Calculations on K4NpPu3O8 (R-3m) with r2SCAN+U yield an energy above the convex hull of 13 meV per atom and a mass per unit volume of 7.42 g/cm^3.
Calculations on Cs2ThI5Cl (I4mm) with r2SCAN+rVV10 yield an energy above the convex hull of 13 meV per atom, an E_coh of 3.61 eV per atom, a mass per unit volume of 4.74 g/cm^3 and a formation enthalpy with spin-orbit coupling of -1.771 eV per atom.
With r²SCAN, we obtain for ordered Ba0.5Ca0.5TiO3 (Amm2) an energy above the convex hull of 31 meV per atom, an E_coh of 6.45 eV per atom and a mass per unit volume of 4.82 g/cm^3.
With r2SCAN+rVV10, we obtain for In2HfI4Br2 (C2/m) an energy above the convex hull of 16 meV per atom, an E_coh of 3.25 eV per atom, a mass per unit volume of 5.46 g/cm^3 and a formation enthalpy with spin-orbit coupling of -0.934 eV per atom.
With r²SCAN, we obtain for Sr3Lu2O5Br2 (I4/mmm) an energy above the convex hull of 55 meV per atom, an E_coh of 5.76 eV per atom and a mass per unit volume of 6.18 g/cm^3.
With r2SCAN+rVV10, we obtain for C24H18Cl4N2O8 (P-1) an energy above the convex hull of 290 meV per atom, an E_coh of 5.03 eV per atom and a mass per unit volume of 1.75 g/cm^3.
Calculations on Ba3GaSe4Cl (Pnma) with r2SCAN+rVV10 yield an energy above the convex hull of 0.0 meV per atom, an E_coh of 4.51 eV per atom and a mass per unit volume of 5.06 g/cm^3.
With r²SCAN, we obtain for Ra2YBiO6 (Fm-3m) an energy above the convex hull of 0.0 meV per atom, an E_coh of 5.25 eV per atom, a mass per unit volume of 8.58 g/cm^3 and a formation enthalpy with spin-orbit coupling of -2.568 eV per atom.
Calculations on YCdIO6 (P-31c) with r²SCAN yield an energy above the convex hull of 55 meV per atom, an E_coh of 4.15 eV per atom, a mass per unit volume of 5.81 g/cm^3 and a formation enthalpy with spin-orbit coupling of -1.524 eV per atom.
With r2SCAN+U, we obtain for Fe3TiO6 (P1) an energy above the convex hull of 20 meV per atom.
With r2SCAN+rVV10, we obtain for C13H10O5 (P-1) an energy above the convex hull of 281 meV per atom, an E_coh of 5.21 eV per atom and a mass per unit volume of 1.53 g/cm^3.
Calculations on CsFeI3 (C2/c) with r2SCAN+U+rVV10 yield an energy above the convex hull of 0.0 meV per atom, a mass per unit volume of 4.90 g/cm^3 and a formation enthalpy with spin-orbit coupling of -0.987 eV per atom.
Experiment gives ZnSe (F-43m) a cohesive energy of 2.58 eV per atom. Experiment gives ZnSe (cubic, F-43m) a density of 5.266 g/cm³ (300 K). With r²SCAN, we obtain for 4H-ZnSe (P63mc) an energy above the convex hull of 0.0 meV per atom, an E_coh of 2.85 eV per atom and a mass per unit volume of 5.27 g/cm^3.
Calculations on Cs3Ca2PuO6 (C2/m) with r²SCAN yield an energy above the convex hull of 29 meV per atom, an E_coh of 4.74 eV per atom, a mass per unit volume of 6.09 g/cm^3 and a formation enthalpy with spin-orbit coupling of -2.565 eV per atom.
With r²SCAN, we obtain for AcAsO3 (P21/m) an energy above the convex hull of 0.0 meV per atom, an E_coh of 5.69 eV per atom, a mass per unit volume of 7.58 g/cm^3 and a formation enthalpy with spin-orbit coupling of -2.705 eV per atom.
With r2SCAN+rVV10, we obtain for CsSmS2 (P63/mmc) (remark: 4f levels left out) an energy above the convex hull of 0.0 meV per atom and a mass per unit volume of 4.83 g/cm^3.
Calculations on Li4CoF7 (Imm2) with r2SCAN+U yield an energy above the convex hull of 42 meV per atom and a mass per unit volume of 2.61 g/cm^3.
Calculations on Na3Ca2TaO6 (Fddd) with r²SCAN yield an energy above the convex hull of 0.0 meV per atom, an E_coh of 5.47 eV per atom, a mass per unit volume of 4.65 g/cm^3 and a formation enthalpy with spin-orbit coupling of -2.770 eV per atom.
Calculations on SnMoF6 (P-1) with r2SCAN+U yield an energy above the convex hull of 137 meV per atom, a mass per unit volume of 4.16 g/cm^3 and a formation enthalpy with spin-orbit coupling of -2.565 eV per atom.
Calculations on CaSnS2 (P21/c) with r²SCAN yield an energy above the convex hull of 41 meV per atom, an E_coh of 4.25 eV per atom, a mass per unit volume of 3.81 g/cm^3 and a formation enthalpy with spin-orbit coupling of -1.428 eV per atom.
With r²SCAN, we obtain for Rb3BiPu2O9 (P3m1) an energy above the convex hull of 38 meV per atom, an E_coh of 4.72 eV per atom, a mass per unit volume of 7.42 g/cm^3 and a formation enthalpy with spin-orbit coupling of -2.313 eV per atom.
With r2SCAN+rVV10, we obtain for K3Pb2PaS6 (C2/m) an energy above the convex hull of 0.0 meV per atom, an E_coh of 4.29 eV per atom, a mass per unit volume of 4.81 g/cm^3 and a formation enthalpy with spin-orbit coupling of -1.391 eV per atom.
With r2SCAN+U, we obtain for BaLaCoNbO6 (P1) an energy above the convex hull of 26 meV per atom and a mass per unit volume of 6.58 g/cm^3.
Calculations on Ca4Bi2S (I41/acd) with r2SCAN+rVV10 yield an energy above the convex hull of 64 meV per atom, an E_coh of 3.83 eV per atom, a mass per unit volume of 4.59 g/cm^3 and a formation enthalpy with spin-orbit coupling of -1.379 eV per atom.
With r2SCAN+U, we obtain for RbCeF4 (Pnma) an energy above the convex hull of 0.0 meV per atom and a mass per unit volume of 5.07 g/cm^3.
With r2SCAN+U, we obtain for NiCr2PaO8 (I-4m2) an energy above the convex hull of 220 meV per atom, a mass per unit volume of 5.80 g/cm^3 and a formation enthalpy with spin-orbit coupling of -2.223 eV per atom.
With r2SCAN+rVV10, we obtain for ordered Ba0.5Sr0.5Te0.5S0.5 (R3m) an energy above the convex hull of 75 meV per atom, an E_coh of 4.66 eV per atom, a mass per unit volume of 4.61 g/cm^3 and a formation enthalpy with spin-orbit coupling of -2.223 eV per atom.
Calculations on NaLiCeF6 (P-31c) with r²SCAN yield an energy above the convex hull of 62 meV per atom, an E_coh of 4.88 eV per atom and a mass per unit volume of 3.78 g/cm^3.
With r2SCAN+rVV10, we obtain for Cs2SrPbBr6 (P4/mmm) an energy above the convex hull of 43 meV per atom, an E_coh of 3.40 eV per atom, a mass per unit volume of 4.20 g/cm^3 and a formation enthalpy with spin-orbit coupling of -1.824 eV per atom.
With r2SCAN+U+rVV10, we obtain for Cs2KCrBr6 (Fm-3m) an energy above the convex hull of 20 meV per atom and a mass per unit volume of 4.03 g/cm^3.
With r2SCAN+rVV10, we obtain for Ba2CdCl6 (P21/c) an energy above the convex hull of 12 meV per atom, an E_coh of 4.00 eV per atom and a mass per unit volume of 3.92 g/cm^3.
With r2SCAN+rVV10, we obtain for Na2TlPmI6 (R3) (remark: 4f levels left out) an energy above the convex hull of 38 meV per atom, a mass per unit volume of 4.70 g/cm^3 and a formation enthalpy with spin-orbit coupling of -1.327 eV per atom.